DFT results

La4BiSb2P (P2/m) / r2SCAN+rVV10 / La 5d PDOS at EF (states/eV/La atom): 0.057 / La 4f PDOS at EF (states/eV/La atom): 0.016 / Bi 6s PDOS at EF (states/eV/Bi atom): 0.00 / Bi 6p PDOS at EF (states/eV/Bi atom): 0.068 / Sb 5s PDOS at EF (states/eV/Sb atom): 0.00 / Sb 5p PDOS at EF (states/eV/Sb atom): 0.066
ScPdIn (P-62m) / r2SCAN meta-GGA / Sc 3d PDOS at EF (states/eV/Sc atom): 1.06 / Pd 4d PDOS at EF (states/eV/Pd atom): 0.16 / In 5s PDOS at EF (states/eV/In atom): 0.028 / In 5p PDOS at EF (states/eV/In atom): 0.66
In14GaBi (P4/mmm) / r2SCAN meta-GGA / In 5s PDOS at EF (states/eV/In atom): 0.13 / In 5p PDOS at EF (states/eV/In atom): 0.28 / Ga 4s PDOS at EF (states/eV/Ga atom): 0.13 / Ga 4p PDOS at EF (states/eV/Ga atom): 0.37 / Bi 6s PDOS at EF (states/eV/Bi atom): 0.040 / Bi 6p PDOS at EF (states/eV/Bi atom): 0.46
YNi2Ge2 (P4/nmm) / r2SCAN meta-GGA / Y 4d PDOS at EF (states/eV/Y atom): 0.62 / Ni 3d PDOS at EF (states/eV/Ni atom): 0.59 / Ge 4s PDOS at EF (states/eV/Ge atom): 0.031 / Ge 4p PDOS at EF (states/eV/Ge atom): 0.32
Mg3VAu12 (P4/mmm) / r2SCAN meta-GGA / V 3d PDOS at EF (states/eV/V atom): 2.13 / Au 5d PDOS at EF (states/eV/Au atom): 0.10
Ni13Rh2 (P-1) / r2SCAN meta-GGA / Ni 3d PDOS at EF (states/eV/Ni atom): 0.97 / Rh 4d PDOS at EF (states/eV/Rh atom): 0.66
Mg3Pd2Ga4 (C2/m) / r2SCAN meta-GGA / Pd 4d PDOS at EF (states/eV/Pd atom): 0.14 / Ga 4s PDOS at EF (states/eV/Ga atom): 0.082 / Ga 4p PDOS at EF (states/eV/Ga atom): 0.28
NbFe4Al (F-43m) / r2SCAN meta-GGA / Nb 4d PDOS at EF (states/eV/Nb atom): 0.42 / Fe 3d PDOS at EF (states/eV/Fe atom): 0.48 / Al 3p PDOS at EF (states/eV/Al atom): 0.26
Zr6Ir7Al16 (Fm-3m) / r2SCAN meta-GGA / Zr 4d PDOS at EF (states/eV/Zr atom): 0.65 / Ir 5d PDOS at EF (states/eV/Ir atom): 0.25 / Al 3p PDOS at EF (states/eV/Al atom): 0.17
WNiP8 (P-31c) / r2SCAN meta-GGA / W 5d PDOS at EF (states/eV/W atom): 0.35 / Ni 3d PDOS at EF (states/eV/Ni atom): 0.19 / P 3p PDOS at EF (states/eV/P atom): 0.11
Y3Zn3Ge (Imm2) / r2SCAN meta-GGA / Y 4d PDOS at EF (states/eV/Y atom): 1.06 / Zn 3d PDOS at EF (states/eV/Zn atom): 0.014 / Ge 4s PDOS at EF (states/eV/Ge atom): 0.010 / Ge 4p PDOS at EF (states/eV/Ge atom): 0.14
EuCu2Sn2 (C2/m) / r2SCAN meta-GGA / Eu 5d PDOS at EF (states/eV/Eu atom): 0.45 / Eu 4f PDOS at EF (states/eV/Eu atom): 1.13 / Cu 3d PDOS at EF (states/eV/Cu atom): 0.11 / Sn 5s PDOS at EF (states/eV/Sn atom): 0.044 / Sn 5p PDOS at EF (states/eV/Sn atom): 0.45